First-principles data

[HSE] Cs4Se2TeS3 (Cc), P1 order with 62% unlike pairs (remark: doubtful: a label or description may not fit the structure that was computed): ΔE relative to the P1 ordered structure (75% unlike pairs) = -2.875 meV per atom